DFT results

Ho₂O₂Se(0001) with a WS₂(0001) overlayer by r2SCAN+rVV10 => work of separation 0.36 J/m², shortest distance across 3.10 Å, interface dipole 0.01 eV
Y₂Ti₂O₇(110) with a Pd(111) overlayer by r2SCAN+rVV10 (remark: this method failed a lab check: work of separation) => work of separation 0.96 J/m²
NbTe₂(201̄) with a Sc₃InN(111) overlayer by r2SCAN+rVV10 => work of separation 1.71 J/m², shortest distance across 2.90 Å, contact potential -0.971 eV
In₂S₃(001) with a CuBSe₂(101) overlayer by r2SCAN+rVV10 => work of separation 0.50 J/m², shortest distance across 2.16 Å, interface dipole 0.31 eV
PdSe₂(001) with a cubic PbTiO₃(110) overlayer by r2SCAN+rVV10 => work of separation 0.471 J/m², shortest distance across 2.83 Å, interface dipole 0.443 eV
Ni(001) on top of N-terminated ε-TaN-structured TaN(112̄1) by r2SCAN+rVV10 => work of separation 3.41 J/m², work of adhesion (at most twice the metal's surface energy) 3.41 J/m², contact angle 80 degrees, spacing 1.42 Å
Al(111) on top of TaN-terminated Ta₂N(1̄21̄1) by r2SCAN+rVV10 (remark: this method failed its lab check) => work of separation 3.06 J/m², work of adhesion (at most twice the metal's surface energy) 2.06 J/m², contact angle 0 degrees
R-3m Ge4As2Te7(0001) on R-3c Cr2O3(0001) by r2SCAN+rVV10 => work of separation 0.57 J/m², shortest distance across 2.72 Å
BAs(110) with a Rb₂Te(110) overlayer by r2SCAN+rVV10 => work of separation 0.585 J/m², shortest distance across 2.41 Å, interface dipole -2.38 eV
ZrTe₃(001) with a Pt(100) overlayer by r2SCAN+rVV10 => work of separation 2.00 J/m², shortest distance across 2.57 Å, contact potential 0.862 eV
orthorhombic BaTiO₃(100) with a BaZrN₂(001) overlayer, fit 3 by r2SCAN+rVV10 => work of separation 1.05 J/m², shortest distance across 1.85 Å, interface dipole -2.37 eV
MgGeAs₂(110) with a Pd(100) overlayer by r2SCAN+rVV10 (remark: this method failed a lab check: work of separation) => work of separation 3.10 J/m²
monoclinic Ga₂O₃(100) with a Ga₄GeO₈(001) overlayer by r2SCAN+rVV10 => work of separation 1.20 J/m², shortest distance across 1.94 Å, interface dipole 1.09 eV
rhombohedral BaTiO₃(112̄0) with a CuInSe₂(110) overlayer by r2SCAN+rVV10 => work of separation 1.01 J/m², shortest distance across 2.25 Å, interface dipole 1.19 eV
Tb(101̄0) with an YIr₂(100) overlayer by r2SCAN+rVV10 => work of separation 3.83 J/m², shortest distance across 2.61 Å, contact potential 1.35 eV
Cu(001) on top of TiN(110) by r2SCAN+rVV10 => work of separation 2.93 J/m², work of adhesion (at most twice the metal's surface energy) 2.93 J/m², contact angle 63.1 degrees, spacing 2.07 Å
Nb₅N₆(0001) with a Mg(0001) overlayer by r2SCAN+rVV10 => work of separation 1.91 J/m², shortest distance across 2.24 Å, contact potential 0.312 eV
ScAlO₃(110) with a hexagonal Co(0001) overlayer, fit 2 by r2SCAN+rVV10 (remark: this method failed a lab check: work of separation) => work of separation 1.30 J/m²
Fm-3m Ag(111) on P-43m Cu3VS4(110) by r2SCAN+rVV10 (remark: this method failed a lab check: work of separation) => work of separation 1.02 J/m²
Pm-3m SrZrO3(110) on Fm-3m MgO(100), fit 2 by r2SCAN+rVV10 => work of separation 0.752 J/m², shortest distance across 2.05 Å, interface dipole 0.264 eV
BiO₂(100) with an AlAs(110) overlayer by r2SCAN+rVV10 => work of separation 1.79 J/m², shortest distance across 1.68 Å, interface dipole 0.10 eV
BaZnOS(010) with a Ti₃AlN(100) overlayer by r2SCAN+rVV10 (remark: this method failed a lab check: work of separation) => work of separation 1.09 J/m²
Hf₃AlN(021) with a Li(110) overlayer by r2SCAN+rVV10 => work of separation 1.98 J/m², shortest distance across 2.11 Å, contact potential -1.32 eV
CdTe(100) with a SrNb₄O₆(001) overlayer by r2SCAN+rVV10 (remark: this method failed a lab check: work of separation) => work of separation 0.86 J/m²
I-42d ZnSnAs2(110) on F-43m InAs(110) by r2SCAN+rVV10 => work of separation 1.44 J/m², shortest distance across 2.44 Å, interface dipole 0.15 eV
Rh(111) on top of ZnF₂(100) by r2SCAN+rVV10 (remark: this method failed a lab check: a work of adhesion's change between two substrates) => work of separation 0.76 J/m², work of adhesion (at most twice the metal's surface energy) 0.76 J/m², contact angle 136 degrees
YF₃(101) with a TeO₂(110) overlayer by r2SCAN+rVV10 => work of separation 0.50 J/m², shortest distance across 2.28 Å, interface dipole -0.50 eV
Bi₂Se₃(0001) with a TmMg(110) overlayer by r2SCAN+rVV10 (remark: this method failed a lab check: work of separation) => work of separation 2.41 J/m²
Pnma TiSi(110) on Ia-3 In2O3(110) by r2SCAN+rVV10 (remark: this method failed a lab check: work of separation) => work of separation 2.39 J/m²
Fm-3m LiH(100) on P4/nmm CaHCl(001), fit 2 by r2SCAN+rVV10 => work of separation 0.223 J/m², shortest distance across 2.87 Å, interface dipole 0.256 eV
KCl(100) with a NbC(100) overlayer, fit 2 by r2SCAN+rVV10 (remark: this method failed a lab check: work of separation) => work of separation 0.348 J/m²
P-3m1 Co2AlSi2(01-11) on F-43m LiAlSi(100) by r2SCAN+rVV10 (remark: this method failed a lab check: work of separation) => work of separation 2.46 J/m²